K4Sr2SiP4 in Cc / r2SCAN+rVV10 / hull distance: 0.0 meV atom⁻¹ / crystal binding energy relative to isolated atoms: 3.23 eV/atom / ρ_calc: 2.57 g/cm^3
ZrTi2CuCd2 in I4/mmm, #139 / r²SCAN / ρ_calc: 7.208 g/cm^3 / ⟨d_NN⟩: 2.868 Å / cell length a: 4.221 Å / lattice constant c: 24.59 Å / average of the 12 shortest interatomic distances from the Cd site: 3.019 Å
Sc3Au4Si4 in Immm, #71 / r²SCAN / R(450 nm): 49 % / R(550 nm): 51 % / R(633 nm): 52 % / R(650 nm): 53 %
MoPt2Si3 in Pmc21, #26, Cu on the Pt site (Cu_Pt) (10-fold site), sublattice concentration 1/8 / HISS / DOS within ~0.4 eV of E_F: 0.190 states/eV per atom
C5H4N4O in P21/c, #14 / r2SCAN+rVV10 / computed minimum direct energy gap: 3.41 eV
BaCaSn in P63mc, #186 / r²SCAN / main component V_zz of the EFG tensor at Ba: 0.61 ×10²¹ V/m² / asymmetry parameter of the electric field gradient at Ba: 0.00 / abs(C_Q) for Ba: 3.46 MHz / highest-frequency Ba NQR line: 1.73 MHz / main component V_zz of the EFG tensor at Ca: 3.02 ×10²¹ V/m² / asymmetry parameter of the electric field gradient at Ca: 0.00
Sr4PdO6 in R-3c, (01-12) surface, ending in half a plane of Sr over O / r²SCAN / direction-averaged surface stress (tensile positive): 1.2 N/m
BaCuBe2F8 in C2/m, #12 / HSE06 / maximum absolute local magnetic moment on Cu (atomic-sphere integration): 0.84 μB
CaAu6In in Amm2, #38 / r²SCAN / average volume of calcium atoms by Bader partitioning: 12.0 Å3 / average volume of gold atoms by Bader partitioning: 20.9 Å3 / average volume of indium atoms by Bader partitioning: 17.0 Å3
MgMnTeO6 in P-31c, #163, evaluated at temperature T = 600 K / r2SCAN+U / median group velocity of heat-carrying phonons along the direction of lowest thermal conductivity: 2.3 km/s / median lifetime of heat-carrying phonons along the direction of lowest thermal conductivity: 5.9 ps
Ca2AgN in R3m, #160 / r²SCAN / 3d-projected local density of states at the Fermi level per eV per calcium atom: 0.049 / 4d-projected local density of states at the Fermi level per eV per silver atom: 0.010 / 2p-projected local density of states at the Fermi level per eV per nitrogen atom: 0.019
HgSH in P21/c, #14 / G0W0@r2SCAN / onset energy of fast electron-initiated impact ionization (G0W0): 4.93 eV / computed G0W0 quasiparticle gap used in the ionisation rate calculation: 2.86 eV / onset energy of fast impact ionization for holes (G0W0): 7.9 eV / electron lifetime τ(E_c + 15 eV) from G_0W_0: 0.58 fs